| formula | symmetry | method | volume of the conventional unit cell (28 atoms) [Å³] | volume per atom [Å³] |
|---|---|---|---|---|
| RbBTiO4 | F-43m | r²SCAN | 432.1 | 15.43 |